Computed values

compound	symmetry	functional	remark	result
β-CrPO₄	-	r²SCAN	not the ground state	cell volume 247.0 Å³; number of atoms in the cell 24
tetragonal LaO₂	I4₁/amd	MS1	-	cell volume (12 atoms) 246.6 Å³; volume per atom 20.55 Å³
In5AlAs2Sb4	Pm	r²SCAN	-	cell volume (12 atoms) 382.5 Å³; volume per atom 31.88 Å³
tetragonal Cd₃Sr₅	I4/mcm	r2SCANh	-	cell volume 1278 Å³; number of atoms in the cell 32
trigonal MnInO₅B	P3c1	r2SCAN+U	-	cell volume 479.5 Å³; number of formula units Z 6
triclinic Al₄TeSeS₂Br₄	P1	r2SCAN+D4	-	cell volume 346.5 Å³; number of atoms in the cell 12
cubic Ti₂SrBaO₆	Fm-3m	GGA-PBEsol	-	cell volume (40 atoms) 486.5 Å³
Na2MnF5	P-1	r2SCAN+U+rVV10	-	cell volume 200.6 Å³; number of atoms in the cell 16
Li7Ni2Cl11	C2/m	r2SCAN+U	-	cell volume (40 atoms) 757.2 Å³; volume per atom 18.93 Å³
orthorhombic TiPbO₄	Cmmm	LDA	-	cell volume 142.6 Å³; number of atoms in the cell 12; volume per atom 11.89 Å³
MoMnPb2Sn2	C222	GGA-PBE	-	cell volume 799.9 Å³; number of atoms in the cell 36
triclinic C₆Al₂Cl₁₀N₂S₄	P-1	rVV10	-	cell volume 519.2 Å³; number of formula units Z 1